Calculated properties

| Compound | Space group | Method | Remark | M_tot per f.u. [μ_B] |
|---|---|---|---|---|
| c-boron phosphide | - | r2SCAN+rVV10 | - | 0.00 |
| intermetallic ZrV2Sn | Fm-3m, #225 | r²SCAN | - | 0.00 |
| strontium plutonium bromide Sr2PuBr6 | C2/m, #12 | r2SCAN+rVV10 | - | 6.00 |
| intermetallic Fe5CoAl6 | P2/m, #10 | r²SCAN | the magnetic order is undecided | 0.00 |